KLiHgS2 (P3m1) / r2SCAN / magnetic moment: 0.00 μB/formula unit
Cs3TiF6 (Immm) / r2SCAN+U / magnetic moment: 1.0 μB/formula unit
TaMn4Au (F-43m) / r2SCAN (remark: another spin order may be lower) / magnetic moment: 12.48 μB/formula unit
NiAlW2O8 (P1) / r2SCAN+U / magnetic moment: 0.00 μB/formula unit
Th4OsAs3 (P4/nmm) / r2SCAN / magnetic moment: 0.00 μB/formula unit
KF·2H2O (Pmc21) / r2SCAN+rVV10 / magnetic moment: 0.00 μB/formula unit
monoclinic lutetia (C2/m) / r2SCAN+rVV10 / magnetic moment: 0.00 μB/formula unit
LaV3SiBi (Pmmn) / r2SCAN (remark: the magnetic order is undecided) / magnetic moment: 0.00 μB/formula unit
L10 CoPt (P4/mmm) / WC / magnetic moment: 2.26 μB/formula unit
TiMo (Imma) / PBE / magnetic moment: 0.00 μB/formula unit
Sr2HfTiO6 (I4/m) / r2SCANh / magnetic moment: 0.00 μB/formula unit
cerium gallate (Pnma) / r2SCAN+U / magnetic moment: 1.0 μB/formula unit
Ta2MoO6 (P-31m) / HSE06 (remark: other calculations of this phase find no net moment) / magnetic moment: 4.00 μB/formula unit
NiSb2O4 (P42/mbc) / r2SCAN / magnetic moment: 0.00 μB/formula unit
Mg5Pt2Sn (R-3m) / r2SCAN / magnetic moment: 0.00 μB/formula unit
CsBaFe2Cl8 (C2/m) / r2SCAN+U+rVV10 / magnetic moment: 9.0 μB/formula unit